First-principles data

Crystal & Symmetry & Case & Functional & Remark & Result \\
\hline
Pt$_{3}$ZrSr$_{2}$Sb$_{4}$ & P$\bar{4}$m2 & - & LDA+SOC & - & near-Fermi-level density of states (DOS, window half-width ≈ 0.2 eV) 0.442 states/eV per atom \\
Ca$_{2}$P & Pnnm & - & HSE06 & - & ΔE$_{f}$ -0.9 eV/atom \\
pyrite-type RuS$_{2}$ & - & Cl substitutional on S & r²SCAN with HSE06 band edges & - & zero-phonon transition energy for hole capture by the q = 0 defect 1.43 eV; lattice relaxation energy for hole capture by the 0 charge state 0.19 eV; average phonon energy for hole capture in charge state 0 37 meV; lower bound on the Huang–Rhys factor S for hole capture in charge state 0 5.1; classical activation energy for non-radiative capture of a hole by the defect with charge 0 2.00 eV; emission peak energy for radiative hole capture in charge state 0 1.24 eV \\
LaPd2Al4Si & P4/nmm & - & r2SCAN & - & unscreened plasma energy of the conduction electrons 4.54 eV; minimum Drude plasma frequency over polarization directions 2.95 eV; lowest bulk plasmon energy 14.85 eV; solar absorptance of an opaque sample 40 %; visible transmittance T$_{vis}$ at a film thickness of 10 nm 31 %; width of the hyperbolic frequency range 0.00 eV \\
PtPd$_{12}$Fe$_{3}$ & P4/mmm & - & r²SCAN + spin-orbit coupling & - & spin magnetisation 0.73 T \\
PtIrRuNb & Pmmm & - & r2SCAN & - & ΔE$_{f}$ -0.6 eV/atom \\
ScLu$_{3}$O$_{6}$ & R$\bar{3}$ & Zr substitutional on Lu & r²SCAN with HSE06 band edges & - & E(1+/0) - E$_{VBM}$ 5.02 eV; E$_{CBM}$ - E(1+/0) 0.93 eV; E(1-/2-) - E$_{VBM}$ 5.85 eV; E$_{CBM}$ - E(1-/2-) 0.10 eV \\
SnPtNd & Pnma & - & r2SCAN & - & EFG tensor eigenvalue V$_{zz}$ for Sn 9.42 ×10²¹ V/m²; η of the EFG at Sn 0.11 \\
H$_{3}$OFeAs$_{2}$F$_{13}$ & Pnma & - & r²SCAN+U+rVV10 & - & convex hull distance ΔE$_{hull}$ 28 meV atom⁻¹; volumetric mass density 3.45 g/cc \\
Co2PdPtNi8 & C2/m & - & PBEsol+DMFT & - & calculated band gap 0.0 eV \\
VGaF6 & R-3 & - & PBEsol & - & largest local magnetic moment (spin contribution) 1.612 μ_B \\
C$_{12}$H$_{11}$Br$_{2}$CuN$_{3}$ & P2$_{1}$ & - & r²SCAN+rVV10 & - & NN C–H separation 1.08 Å; NN C–N separation 1.29 Å; minimum C–C interatomic distance 1.38 Å; NN C–Br separation 1.89 Å; NN Cu–N separation 1.96 Å; NN Cu–Br separation 2.48 Å \\
Fm-3m InTe(100) on Pm-3m SrTiO3(100) & - & - & r²SCAN+rVV10 with HSE06 band edges & this method failed a lab check: a barrier's change between two metals on one substrate & n-type barrier height 1.38 eV; p-type barrier height 1.95 eV \\
BiYb$_{2}$Cs$_{2}$P & P4mm & - & r²SCAN+rVV10 & - & convex hull distance ΔE$_{hull}$ 111 meV atom⁻¹; atomization energy per atom 2.92 eV/atom; volumetric mass density 6.18 g/cc; E$_{form}$ (SOC) -0.868 eV/atom \\
ordered Mg$_{0.5}$Cd$_{0.5}$GeAs$_{2}$ & I$\bar{4}$ & Al substitutional on Mg & r²SCAN+rVV10 with HSE06 band edges & further charges may be stable & E(1+/0) - E$_{VBM}$ 1.10 eV; E$_{CBM}$ - E(1+/0) 0.01 eV \\
W$_{2}$C & P$\bar{3}$1m & dilute Mo impurity & r2SCAN & it replaces W & enthalpy of solution at saturation -0.21 eV; volume change of the host lattice 0.1 Å³ per solute atom \\